Computed values

monoclinic Tl₃Sc₂PuTe₆ in C2/m / r2SCAN+rVV10 / hole mass (at 7° from the normal to the ab plane) 0.30 m_e / hole mass (along b) 0.59 m_e / hole mass (at 7° from a) 0.73 m_e
rhombohedral RbHoS₂(101̄4)/trigonal SnS₂(0001) junction / r2SCAN+rVV10 / work of separation 0.278 J/m² / shortest distance across 3.30 Å / interface dipole -0.524 eV
monoclinic Ra₂SnTe₂S₂ in P2₁/m / r2SCAN+rVV10 / electrons per atom (filled shells, Sn 5s) 1.3 / band centre from the valence band top (filled shells, Sn 5s) -8.19 eV / electrons per atom (filled shells, Sn 5p) 2.3 / electrons per atom (filled shells, Te 5s) 1.8 / band centre from the valence band top (filled shells, Te 5s) -10.18 eV / electrons per atom (filled shells, Te 5p) 4.9
monoclinic Ac₂HgIO₈ in C2/m / r²SCAN / magnetisation 0.059 T / spin polarisation at Fermi level -93 %
trigonal Y₃Sb₂Te in P3̄m1 / HSE06 / lowest optical phonon at the zone centre (negative if imaginary) 80.66 cm⁻¹
tetragonal Ni₂Cu₂Al in I4/mmm, -1% biaxial strain in the (001) plane / PBEsol / lowest optical phonon at the zone centre (negative if imaginary) 163.2 cm⁻¹
tetragonal LiPd₄Zn₈ in I4/mmm / r²SCAN / formation energy -0.38 eV per atom
triclinic C₁₉H₈AuCl₁₀Tl in P1̄ / r2SCAN+rVV10 / field gradient Vzz (Tl) -27.1 ×10²¹ V/m² / field gradient's asymmetry (Tl) 0.05
tetragonal Co₂IrPd in P4/mmm / r²SCAN / electrons per atom (filled shells, Co 3d) 7.6 / band centre from the Fermi level (filled shells, Co 3d) -2.96 eV / electrons per atom (filled shells, Ir 5d) 8.1 / band centre from the Fermi level (filled shells, Ir 5d) -3.40 eV / electrons per atom (filled shells, Pd 4d) 9.3 / band centre from the Fermi level (filled shells, Pd 4d) -3.35 eV
rhombohedral HfZrSnO₅ in R3̄m / r2SCAN+rVV10 / density 7.19 g/cm³ / energy above competing phases 234 meV/atom / cohesive energy 6.80 eV/atom
orthorhombic Os₃AsP₅ in Pmn2₁ / r2SCAN+rVV10 / net magnetic moment 0.00 μB per atom
MgPt2In in P4/mmm / r²SCAN / quadrupole coupling size (In) 39.1 MHz / highest NQR line (In) 6.51 MHz
Cu2MoCl6 in R3, sheet, 2 layers / rVV10 / cleavage energy 0.34 J/m²
tetragonal ZrSiS (zirconium silicon sulfide) in P4/nmm / HSEsol (remark: the same as without the splitting, since it is a metal in HSEsol) / highest phonon at Γ with LO-TO splitting 355 cm⁻¹
Cu3NiO(PO4)2 in P21/c / r2SCAN+U / electrons per atom (filled shells, Cu 3d) 9.2 / band centre from the valence band top (filled shells, Cu 3d) -3.31 eV / electrons per atom (filled shells, Ni 3d) 8.2 / band centre from the valence band top (filled shells, Ni 3d) -2.59 eV / electrons per atom (filled shells, P 3p) 1.0 / band centre from the valence band top (filled shells, P 3p) -5.72 eV
tetragonal Ti₂Ni₂Ga in P4/mbm, neutral gallium-on-titanium antisite defect, 30-atom cell, from the pure elements / HSE06 (remark: doubtful: it includes the strain energy of another functional's geometry) / formation energy 0.76 eV
skutterudite LaRu₄Sb₁₂ / r²SCAN / permittivity at 633 nm (ε1) 22 / permittivity at 633 nm (ε2) 23
orthorhombic Ga₅As₃Se₃ in Pmm2 / r²SCAN / calculated least direct gap 0.91 eV [measured: Ga2.5As1.5Se1.5 (alloy, sphalerite, F-43m): band gap = 1.6 eV (conductivity and Hall vs temperature)]
triclinic CaMo₂O₅(SeO₃)₂ in P1̄ / r2SCAN+rVV10 / energy above hull 2 meV/atom / cohesive energy 5.05 eV/atom / density 4.22 g/cm³
hexagonal Zr₂WRe₃ in P6₃/mmc / r²SCAN / net magnetic moment 0.00 μB per atom
tetragonal HfNb₂ in I4/mmm / r²SCAN (remark: metallic, and in good metals electrons carry most of the heat) / bulk over shear modulus 5.17 / longitudinal sound speed 4.12 km/s / transverse sound speed 1.62 km/s / mean sound speed 1.83 km/s / Debye temperature 203 K / minimum lattice thermal conductivity 0.57 W/(m K)
TlFeF4 in C2/c / r2SCAN+U / energy above hull 0.0 meV/atom / density 6.17 g/cm³ / formation energy with spin-orbit coupling -2.418 eV/atom
Bi in I41/amd / r2SCAN+rVV10 / formation energy 0.07 eV per atom
tetragonal CaWO₄ (calcium tungsten oxide) in I4₁/a / LDA / calculated band gap 4.18 eV
Cs4ZnBi2 in C2221 / r2SCAN shifted to the HSE06 gap + spin-orbit coupling / refractive index at 589 nm (along a) 3.02 / refractive index at 589 nm (along b) 2.89 / refractive index at 589 nm (along c) 3.37
orthorhombic Hf₄Al₁₁Si in Pmmm / r²SCAN / field gradient Vzz (Si) 3.80 ×10²¹ V/m² / field gradient's asymmetry (Si) 0.01
hexagonal Hf₄GaC₂Te in P6̄m2 / r²SCAN / width of hyperbolic range 0.00 eV / mean interband ε2 from 800 to 2500 nm 33
AgCuInGaSe4 in I-4 / SOGGA / volume 23.9 Å³ per atom
hexagonal La₂ScMg₆ in P6/mmm / r²SCAN / electrons per atom (filled shells, La 5d) 3.1 / band centre from the Fermi level (filled shells, La 5d) -1.31 eV / electrons per atom (filled shells, La 4f) 0.1 / band centre from the Fermi level (filled shells, La 4f) -0.71 eV / electrons per atom (filled shells, Sc 3d) 2.0 / band centre from the Fermi level (filled shells, Sc 3d) -0.94 eV
hexagonal SrZn₂ in P6/mmm / SevenNet-0 (machine-learned potential) (remark: without LO-TO splitting) / highest zone-center phonon frequency 112 cm⁻¹
Pb2SnO6 in C2/c / r²SCAN / shear modulus 44 GPa / Young's modulus 118 GPa
monoclinic Ti₄Nb₃ in P2₁/m, neutral niobium-site vacancy (site 2 of 3), 28-atom cell / r²SCAN / density of states within about 0.4 eV of the Fermi level 1.383 states/eV per atom